First-principles data

Crystal	Symmetry	Theory	Remark	Result
zirconium chloronitride (ZrNCl)	R-3m, #166	r²SCAN+rVV10	-	unit cell volume (hexagonal axes, Z = 6) 311.4 Å³; volume per atom 17.30 Å³
LiAlS2	P3m1	GGA-PBE	-	unit cell volume 80.70 Å³; number of formula units Z 1; volume per atom 20.18 Å³
Mg2CdHgSSe3	Amm2, #38	MACE-MPA-0 (machine-learned potential)	-	unit cell volume 445.7 Å³; number of formula units Z 2; volume per atom 27.86 Å³
Mn5Co4Au4Sn	Cmmm	r²SCAN	-	unit-cell volume 403.8 Å³; number of atoms in the cell 28; volume per atom 14.42 Å³
VSCl	Pmmn	r²SCAN+rVV10	-	cell volume V (6 atoms) 120.4 Å³
Sc5AlSb2	I4/mcm, #140	r²SCAN	-	unit cell volume (Z = 4) 712.6 Å³; volume per atom 22.27 Å³
W2IrRh3Al2	I4mm, #107	r²SCAN	-	conventional cell volume (16 atoms) 223.3 Å³
HfPtTi2S8	P3m1	rVV10	-	volume of the conventional unit cell 245.4 Å³; number of atoms in the cell 12; volume per atom 20.45 Å³
NbV5	P-3m1	r²SCAN	-	unit cell volume 84.62 Å³; number of formula units Z 1
Bi2CrSbS6	P21/m, #11	r²SCAN+rVV10	-	volume of the unit cell (80 atoms) 1872 Å³
B2 TiAu	Pm-3m, #221	SevenNet-0 (machine-learned potential)	-	unit cell volume 35.16 Å³; number of atoms in the cell 2
Ta5Ru	Cmmm	r²SCAN+SOC	-	volume of the conventional unit cell 205.4 Å³; number of formula units Z 2; volume per atom 17.11 Å³
Ti2Ni2GeSi	Pmn21, #31	SevenNet-0 (machine-learned potential)	-	volume of the conventional unit cell 163.3 Å³; number of atoms in the cell 12
IrCo3	C2/m, #12	SevenNet-0 (machine-learned potential)	-	unit-cell volume (8 atoms) 93.76 Å³; volume per atom 11.72 Å³
ThMn2GaGe	P4/nmm, #129	r²SCAN	-	unit cell volume 190.6 Å³; number of formula units Z 2
La2GaTe	R-3m, #166	r²SCAN	-	volume of the conventional unit cell (hexagonal axes) 396.0 Å³; number of formula units Z 3
KSrGeO3F	P-6m2, #187	SevenNet-0 (machine-learned potential)	-	volume of the conventional unit cell 140.1 Å³; number of atoms in the cell 7
La9BiP6S2	P2/m, #10	r²SCAN	-	volume of the conventional unit cell 1017 Å³; number of atoms in the cell 36
As2Te2Se	Immm, #71	r²SCAN+SOC	-	volume of the unit cell 266.7 Å³; number of formula units Z 2
GaSi	P-1	r²SCAN	-	cell volume V (Z = 40) 1617 Å³
Na2FeAtO6	P21/c, #14	r²SCAN+U	-	unit cell volume 233.4 Å³; number of formula units Z 2
Co5Si3	Cmmm, #65	r²SCAN	doubtful	unit cell volume 164.9 Å³; number of formula units Z 2
In3As2Sb	I-4m2, #119	PW91	-	unit cell volume 377.4 Å³; number of formula units Z 2; volume per atom 31.45 Å³
CoPtNi	P4/nmm	SevenNet-0 (machine-learned potential)	-	unit cell volume 75.37 Å³; number of formula units Z 2